r²SCAN+rVV10 with HSE06 band edges predicts that Li_Cd in ordered CdTe₀.₇₅Se₀.₂₅ (No. 215) (growth conditions most conducive to defect formation) has a formation energy with Fermi level in mid gap of 0.42 eV.
r²SCAN with HSE06 band edges gives Zn on Ca's site in Ca2ZnO3 (Cmc21) (in the growth that favours it most) a formation energy with Fermi level in mid gap of 0.11 eV.
r²SCAN+rVV10 with HSE06 band edges predicts that interstitial V in sulvanite-type Cu3VTe4 (P-43m) (in the growth that favours it most) (remark: further charges may be stable) has a formation energy with Fermi level in mid gap of 1.39 eV.
r²SCAN with HSE06 band edges predicts that O_Se in Na₂Se₃ (sodium triselenide) (No. 62) (4c site at fractional coordinates (0.25, 0.25, 0.84), growth optimized for forming this defect) (remark: further charges may be stable) has a formation energy with Fermi level in mid gap of 1.11 eV.
r²SCAN+rVV10 with HSE06 band edges gives N on S's site in SnS2 (R-3m) (site 6c at 0 0 0.14, in the growth that favours it most) a formation energy with Fermi level in mid gap of 3.20 eV.
r²SCAN with HSE06 band edges predicts that O_As in zincblende aluminum arsenide (growth conditions most conducive to defect formation) has a formation energy with Fermi level in mid gap of 3.06 eV.
r²SCAN with HSE06 band edges gives Al_Be in BeCdSi₂P₄ (No. 82) (growth conditions most conducive to defect formation) a formation energy with Fermi level in mid gap of -0.16 eV.
r²SCAN with HSE06 band edges predicts that Al on Mg's site in karrooite (MgTi2O5) (Cmcm) (in the growth that favours it most) (remark: further charges may be stable) has a formation energy with Fermi level in mid gap of -1.42 eV.